GGA-PBEsol predicts that orthorhombic thallium copper hafnium selenide (TlCuHfSe3) (Cmcm, #63) has a unit cell volume of 542.8 Å³ and a number of atoms in the cell of 24.
EAM (force field) predicts that TaWCo6 (I4mm) has a volume of the conventional unit cell (Z = 2) of 196.9 Å³ and a volume per atom of 12.31 Å³.
r²SCAN gives monoclinic potassium cadmium iodide (K2CdI4) (P2_1, #4) a conventional cell volume of 616.3 Å³, a number of atoms in the cell of 14 and a volume per atom of 44.02 Å³.
r2SCAN+rVV10 predicts that hexagonal cesium magnesium iodide (CsMgI3) (P6_3/mmc, #194) has a cell volume V (Z = 2) of 401.9 Å³.
LDA predicts that orthorhombic Mg5S3SeTe (Imm2, #44) has a unit cell volume of 498.8 Å³, a number of formula units Z of 2 and a volume per atom of 24.94 Å³.
r²SCAN predicts that rhombohedral NiIn6Hf(BO3)8 (R-3, #148) has a unit-cell volume (hexagonal axes, Z = 3) of 1236 Å³.
rVV10 predicts that tetragonal iron rhodium selenide (FeRhSe2) (P-4m2, #115) has a cell volume of 80.16 Å³ and a number of formula units Z of 1.
r2SCAN+rVV10 predicts that monoclinic actinium copper arsenide (Ac3Cu3As4) (C2/m, #12) has a cell volume (Z = 2) of 479.6 Å³ and a volume per atom of 23.98 Å³.